DFT results

MgAl2Cl8 [No. 15]
functional: r²SCAN+rVV10
phonon contribution to the entropy (T = 50 K): 50 J/(mol K)
phonon contribution to the entropy (T = 100 K): 132 J/(mol K)
phonon contribution to the entropy (T = 200 K): 261 J/(mol K)
phonon contribution to the entropy (T = 298 K): 353 J/(mol K)
phonon contribution to the entropy (T = 600 K): 532 J/(mol K)
phonon contribution to the entropy (T = 1000 K): 670 J/(mol K)

Ba10TiRu4O20 [No. 42]
functional: r²SCAN
phonon contribution to the entropy (T = 50 K): 74 J/(mol K)
phonon contribution to the entropy (T = 100 K): 259 J/(mol K)
phonon contribution to the entropy (T = 200 K): 616 J/(mol K)
phonon contribution to the entropy (T = 298 K): 896 J/(mol K)
phonon contribution to the entropy (T = 600 K): 1456 J/(mol K)
phonon contribution to the entropy (T = 1000 K): 1890 J/(mol K)

BaNi(SeO3)2 [C2/c]
functional: r²SCAN+U
phonon contribution to the entropy (T = 50 K): 31 J/(mol K)
phonon contribution to the entropy (T = 100 K): 86 J/(mol K)
phonon contribution to the entropy (T = 200 K): 179 J/(mol K)
phonon contribution to the entropy (T = 298 K): 250 J/(mol K)
phonon contribution to the entropy (T = 600 K): 400 J/(mol K)
phonon contribution to the entropy (T = 1000 K): 521 J/(mol K)

delafossite SmCuO2
functional: r²SCAN
phonon contribution to the entropy (T = 50 K): 14.0 J/(mol K)
phonon contribution to the entropy (T = 100 K): 37.2 J/(mol K)
phonon contribution to the entropy (T = 200 K): 76.8 J/(mol K)
phonon contribution to the entropy (T = 298 K): 107.2 J/(mol K)
phonon contribution to the entropy (T = 600 K): 170.0 J/(mol K)
phonon contribution to the entropy (T = 1000 K): 219.2 J/(mol K)

MnZr2TaO8 [No. 12]
functional: r²SCAN+U
phonon contribution to the entropy (T = 50 K): 14 J/(mol K)
phonon contribution to the entropy (T = 100 K): 54 J/(mol K)
phonon contribution to the entropy (T = 200 K): 148 J/(mol K)
phonon contribution to the entropy (T = 298 K): 230 J/(mol K)
phonon contribution to the entropy (T = 600 K): 410 J/(mol K)
phonon contribution to the entropy (T = 1000 K): 557 J/(mol K)

MgCdZn2Te4 [I-42m]
functional: r²SCAN+rVV10
phonon contribution to the entropy (T = 50 K): 61.6 J/(mol K)
phonon contribution to the entropy (T = 100 K): 143.2 J/(mol K)
phonon contribution to the entropy (T = 200 K): 259.2 J/(mol K)
phonon contribution to the entropy (T = 298 K): 334.4 J/(mol K)
phonon contribution to the entropy (T = 600 K): 470.4 J/(mol K)
phonon contribution to the entropy (T = 1000 K): 572.0 J/(mol K)

CaMg3O4 [No. 47]
functional: r²SCAN
phonon contribution to the entropy (T = 50 K): 1.6 J/(mol K)
phonon contribution to the entropy (T = 100 K): 18.4 J/(mol K)
phonon contribution to the entropy (T = 200 K): 76.0 J/(mol K)
phonon contribution to the entropy (T = 298 K): 132.0 J/(mol K)
phonon contribution to the entropy (T = 600 K): 252.8 J/(mol K)
phonon contribution to the entropy (T = 1000 K): 351.2 J/(mol K)

Ca3F7 [No. 12]
functional: r²SCAN
phonon contribution to the entropy (T = 100 K): 62 J/(mol K)
phonon contribution to the entropy (T = 200 K): 168 J/(mol K)
phonon contribution to the entropy (T = 298 K): 251 J/(mol K)
phonon contribution to the entropy (T = 600 K): 414 J/(mol K)
phonon contribution to the entropy (T = 1000 K): 539 J/(mol K)

ZnGa2TeSe3 [No. 1]
functional: r²SCAN+rVV10
phonon contribution to the entropy (T = 50 K): 35.7 J/(mol K)
phonon contribution to the entropy (T = 100 K): 97.3 J/(mol K)
phonon contribution to the entropy (T = 200 K): 193.9 J/(mol K)
phonon contribution to the entropy (T = 298 K): 258.3 J/(mol K)
phonon contribution to the entropy (T = 600 K): 376.6 J/(mol K)
phonon contribution to the entropy (T = 1000 K): 465.5 J/(mol K)

TlHPO3 [No. 14]
functional: r²SCAN
phonon contribution to the entropy (T = 50 K): 31.8 J/(mol K)
phonon contribution to the entropy (T = 100 K): 64.2 J/(mol K)
phonon contribution to the entropy (T = 200 K): 110.4 J/(mol K)
phonon contribution to the entropy (T = 298 K): 145.2 J/(mol K)
phonon contribution to the entropy (T = 600 K): 220.8 J/(mol K)
phonon contribution to the entropy (T = 1000 K): 286.8 J/(mol K)

half-Heusler NbRhSn
functional: r²SCAN
phonon contribution to the entropy (T = 50 K): 6.9 J/(mol K)
phonon contribution to the entropy (T = 100 K): 28.5 J/(mol K)
phonon contribution to the entropy (T = 200 K): 67.8 J/(mol K)
phonon contribution to the entropy (T = 298 K): 95.1 J/(mol K)
phonon contribution to the entropy (T = 600 K): 145.5 J/(mol K)
phonon contribution to the entropy (T = 1000 K): 183.6 J/(mol K)

Ta2Ni3S8 [No. 55]
functional: r²SCAN
phonon contribution to the entropy (T = 50 K): 23 J/(mol K)
phonon contribution to the entropy (T = 100 K): 83 J/(mol K)
phonon contribution to the entropy (T = 200 K): 213 J/(mol K)
phonon contribution to the entropy (T = 298 K): 318 J/(mol K)
phonon contribution to the entropy (T = 600 K): 529 J/(mol K)
phonon contribution to the entropy (T = 1000 K): 690 J/(mol K)

Ga4SnO7 [No. 31]
functional: r²SCAN
phonon contribution to the entropy (T = 50 K): 25 J/(mol K)
phonon contribution to the entropy (T = 100 K): 78 J/(mol K)
phonon contribution to the entropy (T = 200 K): 179 J/(mol K)
phonon contribution to the entropy (T = 298 K): 260 J/(mol K)
phonon contribution to the entropy (T = 600 K): 437 J/(mol K)
phonon contribution to the entropy (T = 1000 K): 582 J/(mol K)

CaGd2O4 [No. 62]
functional: r²SCAN
phonon contribution to the entropy (T = 50 K): 13.3 J/(mol K)
phonon contribution to the entropy (T = 100 K): 47.6 J/(mol K)
phonon contribution to the entropy (T = 200 K): 116.2 J/(mol K)
phonon contribution to the entropy (T = 298 K): 171.5 J/(mol K)
phonon contribution to the entropy (T = 600 K): 282.8 J/(mol K)
phonon contribution to the entropy (T = 1000 K): 369.6 J/(mol K)

Nb2Ru3Ge2 [No. 160]
functional: r²SCAN
phonon contribution to the entropy (T = 50 K): 10.5 J/(mol K)
phonon contribution to the entropy (T = 100 K): 54.6 J/(mol K)
phonon contribution to the entropy (T = 200 K): 142.8 J/(mol K)
phonon contribution to the entropy (T = 298 K): 205.1 J/(mol K)
phonon contribution to the entropy (T = 600 K): 322.7 J/(mol K)
phonon contribution to the entropy (T = 1000 K): 410.9 J/(mol K)

BiRuO4 [No. 7]
functional: r²SCAN
phonon contribution to the entropy (T = 50 K): 13.8 J/(mol K)
phonon contribution to the entropy (T = 100 K): 39.6 J/(mol K)
phonon contribution to the entropy (T = 200 K): 91.8 J/(mol K)
phonon contribution to the entropy (T = 298 K): 135.0 J/(mol K)
phonon contribution to the entropy (T = 600 K): 226.8 J/(mol K)
phonon contribution to the entropy (T = 1000 K): 300.6 J/(mol K)

GdMnO3 [Pnma]
functional: r²SCAN+U
phonon contribution to the entropy (T = 50 K): 6.5 J/(mol K)
phonon contribution to the entropy (T = 100 K): 25.0 J/(mol K)
phonon contribution to the entropy (T = 200 K): 66.5 J/(mol K)
phonon contribution to the entropy (T = 298 K): 102.5 J/(mol K)
phonon contribution to the entropy (T = 600 K): 179.0 J/(mol K)
phonon contribution to the entropy (T = 1000 K): 240.5 J/(mol K)

Ta2O5 [No. 12]
functional: r²SCAN
phonon contribution to the entropy (T = 50 K): 9.8 J/(mol K)
phonon contribution to the entropy (T = 100 K): 36.4 J/(mol K)
phonon contribution to the entropy (T = 200 K): 93.8 J/(mol K)
phonon contribution to the entropy (T = 298 K): 142.1 J/(mol K)
phonon contribution to the entropy (T = 600 K): 245.0 J/(mol K)
phonon contribution to the entropy (T = 1000 K): 329.7 J/(mol K)
experimental value: Ta2O5 (β): standard entropy 143.1 J/(mol K) (298 K)

BiAlRhO6 [No. 163]
functional: r²SCAN
phonon contribution to the entropy (T = 50 K): 8.1 J/(mol K)
phonon contribution to the entropy (T = 100 K): 33.3 J/(mol K)
phonon contribution to the entropy (T = 200 K): 95.4 J/(mol K)
phonon contribution to the entropy (T = 298 K): 153.9 J/(mol K)
phonon contribution to the entropy (T = 600 K): 287.1 J/(mol K)
phonon contribution to the entropy (T = 1000 K): 396.0 J/(mol K)

BaNd2ZnS5 [No. 140]
functional: r²SCAN
phonon contribution to the entropy (T = 50 K): 37.8 J/(mol K)
phonon contribution to the entropy (T = 100 K): 113.4 J/(mol K)
phonon contribution to the entropy (T = 200 K): 233.1 J/(mol K)
phonon contribution to the entropy (T = 298 K): 314.1 J/(mol K)
phonon contribution to the entropy (T = 600 K): 465.3 J/(mol K)
phonon contribution to the entropy (T = 1000 K): 578.7 J/(mol K)

LaCuMnSe3 [No. 11]
functional: r²SCAN
phonon contribution to the entropy (T = 50 K): 31.8 J/(mol K)
phonon contribution to the entropy (T = 100 K): 94.8 J/(mol K)
phonon contribution to the entropy (T = 200 K): 184.2 J/(mol K)
phonon contribution to the entropy (T = 298 K): 240.6 J/(mol K)
phonon contribution to the entropy (T = 600 K): 343.8 J/(mol K)
phonon contribution to the entropy (T = 1000 K): 419.4 J/(mol K)

C6H12MnN8O4 [No. 2]
functional: r²SCAN+rVV10
phonon contribution to the entropy (T = 50 K): 40 J/(mol K)
phonon contribution to the entropy (T = 100 K): 118 J/(mol K)
phonon contribution to the entropy (T = 200 K): 260 J/(mol K)
phonon contribution to the entropy (T = 298 K): 381 J/(mol K)
phonon contribution to the entropy (T = 600 K): 682 J/(mol K)
phonon contribution to the entropy (T = 1000 K): 970 J/(mol K)

black sodalite (Na4Al3Si3O12)
functional: r²SCAN
phonon contribution to the entropy (T = 50 K): 26 J/(mol K)
phonon contribution to the entropy (T = 100 K): 101 J/(mol K)
phonon contribution to the entropy (T = 200 K): 257 J/(mol K)
phonon contribution to the entropy (T = 298 K): 389 J/(mol K)
phonon contribution to the entropy (T = 600 K): 691 J/(mol K)
phonon contribution to the entropy (T = 1000 K): 950 J/(mol K)

Li4As2O7 [No. 2]
functional: r²SCAN
phonon contribution to the entropy (T = 50 K): 13 J/(mol K)
phonon contribution to the entropy (T = 100 K): 47 J/(mol K)
phonon contribution to the entropy (T = 200 K): 131 J/(mol K)
phonon contribution to the entropy (T = 298 K): 211 J/(mol K)
phonon contribution to the entropy (T = 600 K): 394 J/(mol K)
phonon contribution to the entropy (T = 1000 K): 549 J/(mol K)

AgAlSe2 [No. 115]
functional: r²SCAN+rVV10
phonon contribution to the entropy (T = 50 K): 29.6 J/(mol K)
phonon contribution to the entropy (T = 100 K): 64.4 J/(mol K)
phonon contribution to the entropy (T = 200 K): 116.4 J/(mol K)
phonon contribution to the entropy (T = 298 K): 152.0 J/(mol K)
phonon contribution to the entropy (T = 600 K): 218.8 J/(mol K)
phonon contribution to the entropy (T = 1000 K): 269.2 J/(mol K)

NaZnPO4 [No. 14]
functional: r²SCAN
phonon contribution to the entropy (T = 50 K): 12.6 J/(mol K)
phonon contribution to the entropy (T = 100 K): 41.3 J/(mol K)
phonon contribution to the entropy (T = 200 K): 95.2 J/(mol K)
phonon contribution to the entropy (T = 298 K): 139.3 J/(mol K)
phonon contribution to the entropy (T = 600 K): 236.6 J/(mol K)
phonon contribution to the entropy (T = 1000 K): 319.2 J/(mol K)

Ba3Cu2Zn2As4 [No. 164]
functional: r²SCAN+rVV10
phonon contribution to the entropy (T = 50 K): 57 J/(mol K)
phonon contribution to the entropy (T = 100 K): 172 J/(mol K)
phonon contribution to the entropy (T = 200 K): 336 J/(mol K)
phonon contribution to the entropy (T = 298 K): 440 J/(mol K)
phonon contribution to the entropy (T = 600 K): 628 J/(mol K)
phonon contribution to the entropy (T = 1000 K): 768 J/(mol K)

Ca3LaP3 [P213]
functional: r²SCAN
phonon contribution to the entropy (T = 50 K): 18.2 J/(mol K)
phonon contribution to the entropy (T = 100 K): 67.9 J/(mol K)
phonon contribution to the entropy (T = 200 K): 157.5 J/(mol K)
phonon contribution to the entropy (T = 298 K): 220.5 J/(mol K)
phonon contribution to the entropy (T = 600 K): 338.1 J/(mol K)
phonon contribution to the entropy (T = 1000 K): 426.3 J/(mol K)

Ca2Fe2O7 [Imma]
functional: r²SCAN+U
phonon contribution to the entropy (T = 50 K): 9 J/(mol K)
phonon contribution to the entropy (T = 100 K): 41 J/(mol K)
phonon contribution to the entropy (T = 200 K): 126 J/(mol K)
phonon contribution to the entropy (T = 298 K): 204 J/(mol K)
phonon contribution to the entropy (T = 600 K): 371 J/(mol K)
phonon contribution to the entropy (T = 1000 K): 505 J/(mol K)

SmTiO3 [No. 62]
functional: r²SCAN+U
phonon contribution to the entropy (T = 50 K): 6.5 J/(mol K)
phonon contribution to the entropy (T = 100 K): 24.0 J/(mol K)
phonon contribution to the entropy (T = 200 K): 65.0 J/(mol K)
phonon contribution to the entropy (T = 298 K): 101.0 J/(mol K)
phonon contribution to the entropy (T = 600 K): 178.0 J/(mol K)
phonon contribution to the entropy (T = 1000 K): 239.5 J/(mol K)

La3Cu3Sb4 [No. 220]
functional: r²SCAN
phonon contribution to the entropy (T = 50 K): 51 J/(mol K)
phonon contribution to the entropy (T = 100 K): 159 J/(mol K)
phonon contribution to the entropy (T = 200 K): 311 J/(mol K)
phonon contribution to the entropy (T = 298 K): 406 J/(mol K)
phonon contribution to the entropy (T = 600 K): 578 J/(mol K)
phonon contribution to the entropy (T = 1000 K): 705 J/(mol K)

CaHfO3 [No. 148]
functional: r²SCAN
phonon contribution to the entropy (T = 50 K): 6.0 J/(mol K)
phonon contribution to the entropy (T = 100 K): 23.5 J/(mol K)
phonon contribution to the entropy (T = 200 K): 64.5 J/(mol K)
phonon contribution to the entropy (T = 298 K): 100.0 J/(mol K)
phonon contribution to the entropy (T = 600 K): 176.0 J/(mol K)
phonon contribution to the entropy (T = 1000 K): 237.0 J/(mol K)
experimental value: CaHfO3 (Pnma): standard entropy 100.5 J/(mol K) (298 K)